DFT results

Task: estimate the r²SCAN+U result for Ag3MnO4 (space group C2/c, #15).
Answer: site moments (Mn) 1.67 μB

Task: estimate the HSE06 result for NaAg4Br5 (space group I4/mmm) (-0.8% biaxial strain in the (001) plane).
Answer: lowest optical phonon at the zone centre (negative if imaginary) 21.96 cm⁻¹